crystal; symmetry; system; method; result
MgPd₇₂Si₂₃; P1, triclinic; -; r2SCAN; "crystal density 9.92 g/cm3; energy above the convex hull of competing phases 7 meV per atom; cohesive energy (E_coh) 4.81 eV per atom; density of states at the Fermi level 0.22 per eV per atom"
As₂BiLa₄Se; P2/m, monoclinic; Sb incorporated on the Bi sublattice, substitution level 1/4; HSE06; density of states within about 0.4 eV of the Fermi energy 0.263 states/eV per atom
AlMg₅Sc₂; Amm2, orthorhombic; -; r2SCAN; "electric field gradient (EFG) Vzz at aluminum nuclei 1.34 ×10²¹ V/m²; aluminum electric field gradient (EFG) asymmetry parameter 0.26; Al quadrupolar coupling magnitude 4.73 MHz; highest nuclear quadrupole resonance frequency of aluminum 1.40 MHz"
AsSbTe₃; Cm, monoclinic; -; HSE06+D3(BJ); formation energy from the elements -0.05 eV per atom